Ag$_{2}$GeSSe$_{2}$ in Cmc2$_{1}$, no. 36, +1.2% biaxial strain in the (001) plane; DFT-LDA (remark: doubtful: the gap is so narrow that the bands may be crossed or inverted); calculated band gap: 0.12 eV
Rb$_{2}$Ag$_{2}$ZrS$_{4}$ in C222, no. 21; HSE06 hybrid DFT; calculated band gap: 2.96 eV
germanium disulfide in Pna2$_{1}$, no. 33; HSE06 hybrid DFT; calculated band gap: 3.50 eV [measured: GeS2 (amorphous, glass): optical gap 3.2 eV (approximate)]
AgCuAuI2Br2 in Ama2; GFN1-xTB (tight binding); calculated band gap: 0.00 eV
Ac$_{5}$Mo$_{2}$O$_{12}$ in C2/m, no. 12; HSE06 hybrid DFT; calculated band gap: 0.19 eV
AgTiTeO$_{6}$ in C2/c, no. 15; HSE06 hybrid DFT; calculated band gap: 1.90 eV
C$_{9}$H$_{10}$O$_{3}$ in P2$_{1}$, no. 4; HSE06 hybrid DFT; calculated band gap: 4.56 eV
Cu$_{2}$Ag$_{3}$ in C2/m, no. 12; SOGGA; calculated band gap: 0.00 eV
K$_{3}$ErTm$_{2}$Se$_{6}$ in C2/m, no. 12; HSE06 hybrid DFT (remark: 4f levels left out); calculated band gap: 2.76 eV
Lu4Ir7As6 in Im-3m; r2SCAN meta-GGA; calculated band gap: 0.00 eV
FrKI2 in R-3m; HISS; calculated band gap: 4.92 eV
La$_{6}$AgTe$_{8}$ in R-3, no. 148; r2SCAN+rVV10; calculated band gap: 0.00 eV